With r2SCAN, we obtain for CaB2O4 in C2/c a magnetic moment per formula unit of 0.00 μB.
Calculations on Mn3Ni2Zn in P-3m1 with r2SCAN yield a magnetic moment per formula unit of 13.00 μB.
Calculations on CuBiTeSe in R3m, no. 160 with PBEsol yield a magnetic moment per formula unit of 0.00 μB.
Calculations on Fe₂SrP₄ in I4/mmm, no. 139 with r2SCAN yield a magnetic moment per formula unit of 0.00 μB.
Calculations on CaCuVO4F in C2/c with r2SCAN yield a magnetic moment per formula unit of 0.00 μB.
With r2SCAN, we obtain for Co₂TeS₂O₈ in C2/c, no. 15 a magnetic moment per formula unit of 0.00 μB.
With r2SCAN, we obtain for Al₃GaO₆ in R3̄, no. 148 a magnetic moment per formula unit of 0.00 μB.
With LDA, we obtain for Co₃Sr₂O₅ in Immm, no. 71 (remark: another spin order may be lower) a magnetic moment per formula unit of 6.71 μB.
With PBEsol+SOC, we obtain for OsRb₃O₄ in I4/mmm, no. 139 (remark: another spin order may be lower) a magnetic moment per formula unit of 1.0 μB.
With HSE06+D3, we obtain for Ba₄SbTe₂F₇ in P3m1, no. 156 a magnetic moment per formula unit of 0.00 μB.
Calculations on PtSrBaSb in F4̄3m, no. 216 with r2SCAN+rVV10 (remark: the magnetic order is undecided) yield a magnetic moment per formula unit of 0.2 μB.
With r2SCAN, we obtain for ZnIrFeHf in F4̄3m, no. 216 (remark: doubtful: the run may have ended in a false, metastable or unconverged electronic or spin state; another spin order may be lower) a magnetic moment per formula unit of 1.91 μB.
Calculations on Li₂PbF₆ (lithium hexafluoroplumbate) in R3̄, no. 148 with r2SCAN+rVV10 yield a magnetic moment per formula unit of 0.00 μB.
With HSE06, we obtain for TiAgCs₂F₆ in Fm3̄m, no. 225 (remark: another spin order may be lower) a magnetic moment per formula unit of 1.0 μB.
Calculations on Y₅Te in P4/mmm, no. 123 with r2SCAN yield a magnetic moment per formula unit of 0.00 μB.
Calculations on EuTiO3 in Pm-3m with PBE0 (remark: in its own antiferromagnetic order) yield a magnetic moment per formula unit of 0.00 μB.